1T-hafnium(IV) sulfide in P-3m1, uniaxial strain ∥ [0001]: -2%
functional: LDA
m$_h$* (harmonic average over directions): 0.742 m_e

Na$_2$TlPO$_4$ in I-42m
functional: GGA-PBEsol
remark: doubtful
m$_h$* (harmonic average over directions): 0.862 m_e

ordered Ba$_{0.2}$Ca$_{0.8}$O in C2/m
functional: LDA
m$_h$* (harmonic average over directions): 0.974 m_e

BaZrPbO5 in C2/c
functional: r2SCAN+rVV10
m$_h$* (harmonic average over directions): 0.738 m_e
median energy of optical transitions: 6.766 eV

dialuminum triselenide in Pna2$_1$, at 3 gigapascals
functional: r²SCAN
m$_h$* (harmonic average over directions): 0.400 m_e

C$_4$H$_8$N$_3$O$_4$P in P1, at 1.5 gigapascals
functional: r2SCAN+D3(BJ)
remark: doubtful
m$_h$* (harmonic average over directions): 3.858 m_e

Rb2LiBi in Cmcm
functional: TASK
remark: doubtful
m$_h$* (harmonic average over directions): 3.621 m_e

bismuth antimonate in I4$_1$/amd, constrained to the BiVO$_4$ lattice
functional: r²SCAN
m$_h$* (harmonic average over directions): 0.714 m_e
arithmetic mean of the Voigt and Reuss shear moduli: 29.15 GPa
E$_{Hill}$: 83.18 GPa
C11: 302.7 GPa
C12: 97.06 GPa

C$_6$H$_{18}$Cr$_2$N$_{12}$ in R-3, at 2 gigapascals
functional: HSE06
remark: doubtful
m$_h$* (harmonic average over directions): 4.661 m_e

K$_2$SnZn$_2$Te$_4$ in C2/m
functional: GGA-PBEsol
m$_h$* (harmonic average over directions): 0.485 m_e
arithmetic mean of the Voigt and Reuss shear moduli: 12.57 GPa
E$_{Hill}$: 31.95 GPa
Poisson's ratio (Voigt–Reuss–Hill average): 0.271
polycrystalline P-wave velocity: 2.865 km s⁻¹

CsMg$_3$CdP$_3$ in Pmm2
functional: r²SCAN
m$_h$* (harmonic average over directions): 1.348 m_e
arithmetic mean of the Voigt and Reuss shear moduli: 21.30 GPa
E$_{Hill}$: 52.62 GPa
Poisson's ratio (Voigt–Reuss–Hill average): 0.235
polycrystalline P-wave velocity: 4.278 km s⁻¹

PdPtSe$_2$O$_6$ in P-1
functional: rev-vdW-DF2
m$_h$* (harmonic average over directions): 2.416 m_e